DFT results

We ran r2SCAN+rVV10 with HSE06 band edges on a Ge(100) [Fd-3m]/SrN2O6(100) [Pa-3] heterostructure and found that its barrier height for holes going from the film to the substrate is 5.24 eV and its barrier height for electrons going from the substrate to the film is 0.13 eV. We ran r2SCAN + spin-orbit coupling on holes in ZnSiAsP (space group Cc) and found that its largest ratio of power factor to scattering time at 300 K is 12 ×10¹⁰ W/(m K² s), its largest ratio of power factor to scattering time at 600 K is 42 ×10¹⁰ W/(m K² s) and its largest ratio of power factor to scattering time at 900 K is 76 ×10¹⁰ W/(m K² s). When the (10-10) facet of molybdenum vanadium carbide (MoVC2) (space group P-3m1) (d_slab = 9.9 Å) is calculated with DFT (r2SCAN), the surface energy per unit area is 2.1 J/m². We ran DFT (r2SCAN) on Ca8Mg intermetallic (space group I4/mmm) and found that its mean atomic volume is 40 A^3/atom. We ran DFT (r2SCAN) on Ni3Ge2S2 (space group R-3m) and found that its perceptual lightness L* is 76, its CIELAB a* is 1, its b* is 3 and its metric chroma C*ab is 4. We ran r2SCAN+rVV10 on C6H15F4NS (space group P-1) and found that its E(VB) − E(VB−1) is 0.00 eV. When RuO2(101) [P42/mnm] on CaIn2P2(0001) [P63/mmc] is calculated with r2SCAN+rVV10 with HSE06 band edges (remark: this method failed a lab check: a barrier's change between two metals on one substrate), the Ec − EF at the interface is 1.13 eV and the EF − Ev at the interface is 0.01 eV. We ran DFT (r2SCAN) on ordered In0.75Ga0.25As (space group P-43m) (lattice fixed to that of In3GaSb4) and found that its average nearest-neighbour interatomic distance is 2.746 angstrom and its avg. NN distance at the As site (4 neighbors) is 2.795 angstrom. When Ti3Au2Zn4 intermetallic (space group C2/m) is calculated with DFT (r2SCAN), the mean atomic volume is 16 A^3/atom. We ran r2SCAN + spin-orbit coupling on holes in HgCu2GeSeS3 (space group Cm) (remark: The undoped crystal's own electrons and holes change the coefficient by 10 μV/K or more up to 10¹⁸ per cm³ at 300 K, up to 10¹⁹ at 600 K and up to 10²⁰ at 900 K, and the second set's often at heavier doping and lower temperature too. Those values, of which some even have their sign reversed, hang on the gap, and on giving electrons and holes the same relaxation time. r2SCAN usually makes a gap too narrow. HSE06 gives these bands a gap of 0.95 eV) and found that its Seebeck coefficient at 900 K and a carrier concentration of 1e+18 cm⁻³ is -88 μV/K, its Seebeck coefficient at 900 K and a carrier concentration of 1e+19 cm⁻³ is -6 μV/K, its Seebeck coefficient at 900 K and a carrier concentration of 1e+20 cm⁻³ is 308 μV/K and its Seebeck coefficient at 900 K and a carrier concentration of 1e+21 cm⁻³ is 174 μV/K. When non-crystalline zirconium silicon oxide (Si/(Zr+Si) = 0.23) is calculated with r2SCAN+rVV10 (remark: a learned potential made the glass), the density is 4.712 g/cm³, the elastic modulus (E) is 123.035 GPa, the avg. CN of cations is 5.813, the average bond length d_avg is 2.049 angstrom and the formation energy E_f is -3.479 eV/atom. We ran r2SCAN+U on lanthanum copper oxide (La2Cu2O5) (space group C2/c) and found that its energy above the convex hull is 27 meV/atom and its density is 6.90 g/cm³. When LiYb(CN2)2 (space group Pbcn) is calculated with DFT (r2SCAN), the energy above the convex hull is 0.0 meV/atom, the cohesive energy is 5.50 eV/atom, the density is 4.29 g/cm³ and the DFT+SOC formation energy is -0.767 eV/atom. When AlN(0001) with a VPd3 overlayer is calculated with DFT (r2SCAN), the specific interfacial energy is 1.89 J/m². We ran DFT (r2SCAN) on NiRhCu6 (space group P4/mmm) and found that its nickel 3d density of states at the Fermi energy per eV per nickel atom is 1.16, its rhodium 4d density of states at the Fermi energy per eV per rhodium atom is 1.38 and its copper 3d density of states at the Fermi energy per eV per copper atom is 0.28. We ran DFT (r2SCAN) on gold tin phosphide (AuSnP2) (space group C2/m) and found that its 44 component of the elastic stiffness tensor in Voigt notation is 25.3 GPa, its 55 component of the elastic stiffness tensor in Voigt notation is 47.5 GPa, its 66 component of the elastic stiffness tensor in Voigt notation is 40.4 GPa, its 15 component of the elastic stiffness tensor in Voigt notation is 32.9 GPa, its 25 component of the elastic stiffness tensor in Voigt notation is -19.1 GPa and its 35 component of the elastic stiffness tensor in Voigt notation is 16.0 GPa. We ran r2SCAN+rVV10 with HSE06 band edges on N in an interstitial position (N_i) in molybdenite (MoS2) (space group P63/mmc) (under the most favorable growth conditions for the defect) and found that its formation energy for EF in the middle of the band gap is 3.43 eV. We ran DFT (r2SCAN) on LaMn4Ga8 intermetallic (space group I4/mmm) and found that its lanthanum 5d density of states at the Fermi energy per eV per lanthanum atom is 0.50, its lanthanum 4f density of states at the Fermi energy per eV per lanthanum atom is 0.092, its manganese 3d density of states at the Fermi energy per eV per manganese atom is 0.69, its gallium 4s density of states at the Fermi energy per eV per gallium atom is 0.049 and its gallium 4p density of states at the Fermi energy per eV per gallium atom is 0.20. When CsNbF6 (space group R-3m) is calculated with hybrid DFT (HSE06), the calculated band gap Eg is 7.7 eV. When gold gallium oxide (AuGaO2) (space group R-3m) (temperature: 300, grain: 50) is calculated with Boltzmann equation in r2SCAN, the κl,avg (300 K, phonon BTE, r2SCAN) is 22.77 W/m·K, the worst-direction phonon thermal conductivity kph at 300 K (Boltzmann transport, r2SCAN) is 20.15 W/m·K, the highest-to-lowest directional ratio of lattice thermal conductivity κl at 300 K obtained by solving the BTE with r2SCAN force constants is 1.39, the mean phonon Γ/ω at 300 K (r2SCAN BTE) is 1.39 %, the relative coherence contribution to the lattice thermal conductivity at 300 K (BTE, r2SCAN) is 0.71 % and the r²SCAN κl,avg at T = 300 K and grain size d = 50 nm is 10.5 W/m·K. When BaHg5 intermetallic (space group P6/mmm) is calculated with DFT (r2SCAN), the mean atomic volume is 29 A^3/atom. We ran DFT (r2SCAN) on Rb5Sb2As2 (space group C2/m) and found that its bulk modulus B is 15 GPa. We ran r2SCAN+rVV10 shifted to the HSE06 gap on KGdTe4 (space group P4/nbm) and found that its calculated absorption onset relative to the band gap is 0.97 eV, its direct absorption onset at α = 10 μm⁻¹ is 1.87 eV, its direct optical absorption coefficient α at λ = 589 nm is 19 per μm and its ideal solar conversion efficiency of a 0.5 micron thick PV cell without phonon-assisted absorption is 11.1 %. We ran hybrid DFT (HSE06) on La3Si2N3O4 (space group I-4m2) and found that its calculated band gap Eg is 2.3 eV. When InSc2CSn (space group P4/mmm) is calculated with DFT (r2SCAN), the 589 nm reflectivity is 52.18 %, the refractive index at a wavelength of 589 nm is 3.284, the optical constant k at λ = 589 nm is 3.019, the refractive index at a wavelength of 193 nm is 1.140 and the optical constant k at λ = 193 nm is 1.899. We ran r2SCAN+U on barium plutonium titanium oxide (BaPuTiO6) (space group P-31c) and found that its n(Ba 5p) per atom summed over filled states is 5.9, its occupied Ba 5p band center relative to the valence band maximum is -10.85 eV, its n(Pu 6d) per atom summed over filled states is 1.6, its occupied Pu 6d band center relative to the valence band maximum is -3.90 eV, its n(Pu 5f) per atom summed over filled states is 4.7 and its occupied Pu 5f band center relative to the valence band maximum is -2.08 eV. When ordered In2Se0.5S0.5 (space group R3m) (superlattice with a 1 + 1 repeat) is calculated with DFT (PBEsol), the mean atomic volume is 25 A^3/atom. When the (1 0 1) facet of reidite (ZrSiO4) (space group I41/a) (O-terminated, with Si, O, O and ZrO beneath, from the bulk band edges) is calculated with hybrid DFT (HSE06), the conduction band minimum below the vacuum level is 3.2 eV. When SrY2In2 (space group P4/mbm) is calculated with DFT (r2SCAN), the enthalpy of formation is -0.4 eV/atom. We ran optB88-vdW on nickel germanide (Ni7Ge) (space group Fm-3m) (+1.2% (001) biaxial strain) and found that its magnetic moment is 0.3 μB per atom. We ran DFT (r2SCAN) on Sr2BaSi3O9 (space group P-1) (300 K) and found that its κL along a is 1.4 W/m·K, its LTC along the b-axis is 1.4 W/m·K and its lattice thermal conductivity along [001] is 1.5 W/m·K. We ran DFT (r2SCAN) on Sr4Ru2O9 (space group P321) and found that its bulk modulus divided by modulus of rigidity is 1.97, its longitudinal elastic wave velocity (vl) is 5.48 km/s, its shear wave velocity is 3.01 km/s, its Debye velocity is 3.36 km/s, its characteristic Debye temperature Θ is 409 K and its minimum lattice thermal conductivity is 1.1 W/m·K.